Simulation summary

| Formula | Space group | Method | Result |
|---|---|---|---|
| ScMo | P4/nmm | r²SCAN | Mo NQCC (absolute value) 3.32 MHz; highest-frequency Mo NQR line 0.995 MHz |
| ZnMnP2O7 | P-1 | r²SCAN+U | Mn NQCC (absolute value) 54.0 MHz; highest-frequency Mn NQR line 16.2 MHz |
| SrPd2Ge | P6_3/mmc | r²SCAN | Pd NQCC (absolute value) 140 MHz; highest-frequency Pd NQR line 42.0 MHz; principal EFG component Vzz at the Ge site 9.41 ×10²¹ V/m²; asymmetry parameter η of the Ge EFG tensor 0.00; Ge NQCC (absolute value) 44.6 MHz; highest-frequency Ge NQR line 7.43 MHz |
| YHfNi2As2 | P63/mmc | r²SCAN | As NQCC (absolute value) 10.7 MHz; highest-frequency As NQR line 5.36 MHz |
| Ca2CrWO6 | P-1 | r²SCAN+U | Cr NQCC (absolute value) 5.66 MHz; highest-frequency Cr NQR line 2.85 MHz; principal EFG component Vzz at the W site 12.2 ×10²¹ V/m²; asymmetry parameter η of the W EFG tensor 0.28 |
| CsNa2AgCl4 | Cmcm | r²SCAN+rVV10 | Na NQCC (absolute value) 1.16 MHz; highest-frequency Na NQR line 0.582 MHz; principal EFG component Vzz at the Ag site -2.03 ×10²¹ V/m²; asymmetry parameter η of the Ag EFG tensor 0.48 |
| Gd2Sc2BI5 | C2/m | r²SCAN+rVV10 | Sc NQCC (absolute value) 14.7 MHz; highest-frequency Sc NQR line 3.07 MHz; principal EFG component Vzz at the B site -0.44 ×10²¹ V/m²; asymmetry parameter η of the B EFG tensor 0.54; B NQCC (absolute value) 0.430 MHz; highest-frequency B NQR line 0.225 MHz |
| C14H18Cl2N2Pt | P21/c | r²SCAN+rVV10 | Cl NQCC (absolute value) 41.8 MHz; highest-frequency Cl NQR line 20.9 MHz |